Calculated properties

According to rVV10, Mo1 Se8 Ti3 (space group P-6m2) has a volume of the conventional unit cell of 268.7 Å³ and a number of formula units Z of 1.
According to LDA+U, In1 O8 Sc1 W2 (space group P-3m1) has a unit cell volume (12 atoms) of 200.9 Å³ and a volume per atom of 16.74 Å³.
According to DFT-PBE, Si1 V1 Zr1 (space group P4/nmm) has a volume of the conventional unit cell (6 atoms) of 98.37 Å³ and a volume per atom of 16.40 Å³.
According to DFT-r2SCAN, titanium(IV) oxide (TiO2) (space group P63/mmc) has a cell volume V (12 atoms) of 292.2 Å³.
According to EAM (force field), Al6 Cu2 Ni1 Pt1 (space group P3m1) has a conventional cell volume of 159.0 Å³, a number of atoms in the cell of 10 and a volume per atom of 15.90 Å³.
At the DFT-PBE level, Si1 Ti1 V1 (space group F-43m) shows a conventional cell volume (12 atoms) of 216.5 Å³.
According to SevenNet-l3i5 (machine-learned potential), Co3 Ga2 Sn2 (space group Cm) has a unit cell volume of 227.9 Å³ and a number of atoms in the cell of 14.
According to revPBE, Pb2 S2 Se1 Sn1 (space group P3m1) has a cell volume (Z = 1) of 168.1 Å³.